DFT (r2SCAN) run on orthorhombic TiPtP [Pnma] finished: distance between the nearest platinum and phosphorus atoms = 2.34 Å, distance between the nearest titanium and phosphorus atoms = 2.47 Å
DFT (r2SCAN) run on orthorhombic Mg14NiGa [Amm2] finished: width of the energy range where the principal components of Re ε differ in sign = 0.00 eV, average interband ε₂ between 800 and 2500 nm = 74
r2SCAN+rVV10 run on I4/mmm In(110) on Pnnm Zr2Se(100), fit 2 finished: interfacial work of separation = 1.53 J m⁻², minimum interfacial distance = 2.97 Å, contact potential difference = 0.0744 eV
DFT (r2SCAN) run on trigonal SrMnRhO6 [P312], at 600 K finished: 3rd-order/2nd-order force ratio in percent for thermal displacements with classical statistics = 22, four-phonon scattering as a percentage of all scattering of heat-carrying phonons = 11, percentage contribution of tunneling to thermal conductivity = 11
MACE-MPA-0 (machine-learned potential) run on tetragonal Cu2GaZn3 [P-4m2] (remark: without LO-TO splitting) finished: highest-frequency Γ mode without LO–TO splitting = 198 cm-1
DFT (PBEsol) run on tetragonal Sr2ScSbO6 [I4/m], +1.6% biaxial strain in the (110) plane finished: volume per atom = 13.2 A^3/atom
PBE+D3 run on C15 HfCo2 [Fd-3m] finished: net magnetic moment μ = 0.32 μB per atom
DFT (r2SCAN) run on orthorhombic UPt [Cmcm] finished: maximum local spin magnetic moment μ_spin within a sphere = 2.29 μ_B, ΔE (lowest non-altermagnetic order minus lowest altermagnetic order) = -27 meV per magnetic atom
r2SCAN+rVV10 run on amorphous Al2O3-doped Ta2O5 (6 mol% Al2O3) (remark: a learned potential made the glass) finished: ρ = 7.32 g/cm^3
DFT (r2SCAN) run on monoclinic BaPt5Si12 [C2/m] finished: volume per atom = 17.0 A^3/atom
r2SCAN+rVV10 run on La6PtSb2 [P-62m] finished: average Bader volume of La = 27.9 Å^3, average Bader volume of Pt = 33.8 Å^3, average Bader volume of Sb = 40.0 Å^3
PBEsol+SOC run on orthorhombic Cr2InB2 [Cmmm] finished: theoretical VBM–CBM gap = 0.00 eV
r2SCAN+SOC run on orthorhombic Ba6Mg7F26 [Immm], electron carriers finished: Seebeck coefficient S at T = 300 K and doping concentration 1e+18 cm⁻³ = -409 μV K⁻¹, Seebeck coefficient S at T = 300 K and doping concentration 1e+19 cm⁻³ = -218 μV K⁻¹, Seebeck coefficient S at T = 300 K and doping concentration 1e+20 cm⁻³ = -71 μV K⁻¹
r2SCAN+rVV10 run on monoclinic As2TeSe2 [C2/m] finished: As 4s orbital occupancy per atom = 1.9, mean energy of the filled arsenic 4s states measured from the valence band edge = -10.39 eV, As 4p orbital occupancy per atom = 2.9, Te 5s orbital occupancy per atom = 1.9, mean energy of the filled tellurium 5s states measured from the valence band edge = -10.96 eV, Te 5p orbital occupancy per atom = 4.0
DFT (r2SCAN) run on trigonal Ba2NiC2 [P-3m1] finished: interband contribution to ε2 at 3 eV = 7.5, interband contribution to ε2 at 5 eV = 4.5
DFT (r2SCAN) run on hexagonal Mg3Ga [P6_3/mmc] finished: interband contribution to ε2 at 0.5 eV = 95, interband contribution to ε2 at 0.75 eV = 72, interband contribution to ε2 at 1 eV = 40, interband contribution to ε2 at 1.25 eV = 40, interband contribution to ε2 at 1.5 eV = 51, interband contribution to ε2 at 2 eV = 29